Computed values

hexagonal CaZnOS (space group P63mc, no. 186) by LDA => cell volume V 130.2 Å³, number of atoms in the cell 8
tetragonal Mg3AuAg2 (space group P4/mmm, no. 123) by PET-OMAD-S (machine-learned potential) => conventional cell volume (Z = 1) 105.1 Å³, volume per atom 17.52 Å³